First-principles data

PBEsol gives TiRh2Ge (I4/mmm) a unit cell volume of 110.9 Å³, a number of formula units Z of 2 and a volume per atom of 13.86 Å³.